We ran GGA-PBEsol on Fe$_3$Y [R-3m] and found that its magnetic moment per formula unit is 4.86 μB. We ran rev-vdW-DF2 on Li2(BH4)Cl [I41/a] and found that its magnetic moment per formula unit is 0.00 μB.